Cs1 F6 Fe1 Ni1 (Imma); r2SCAN+U; electron effective mass along b 4.1 m₀; conduction-band effective mass along c 48 m₀
Br4 H2 Nd1 U1 (P6̄m2); DFT-HSE06 (remark: 4f levels left out); calculated minimum direct band gap 2.25 eV